First-principles data

monoclinic CsRbZnSn [P21/m] by DFT-r2SCAN → conduction-band effective mass 0.99 mₑ
monoclinic B3PAsSb [Cm] by DFT-r2SCAN → conduction-band effective mass 0.29 mₑ
monoclinic Cs2LaCeS4 [P2/m] by r2SCAN+rVV10 → conduction-band effective mass 0.68 mₑ
trigonal CaNbVO6 [P-31c] by DFT-r2SCAN → conduction-band effective mass 6.60 mₑ
orthorhombic ordered PbS0.25Se0.25Te0.5 [Imma], +1.5% shear strain between [010] and [001] by DFT-r2SCAN → conduction-band effective mass 0.15 mₑ
orthorhombic LiTlPu2O8 [Cmmm] by DFT-r2SCAN → conduction-band effective mass 4.60 mₑ
Cd2Ge2PSbAs2 [C2] by DFT-HSE06 → conduction-band effective mass 0.04 mₑ
Nb4Co5As5 [I-4] by DFT-r2SCAN → conduction-band effective mass 2.10 mₑ
proustite Ag3AsS3 by DFT-r2SCAN → conduction-band effective mass 0.52 mₑ
trigonal ordered PbHg1.5Zn0.5S3 [P3m1] by TASK → conduction-band effective mass 0.27 mₑ
MnIF [P21/c] by r2SCAN+U+rVV10 → conduction-band effective mass 7.50 mₑ
SO2 [Aea2] by r2SCAN+D3(BJ) → conduction-band effective mass 2.41 mₑ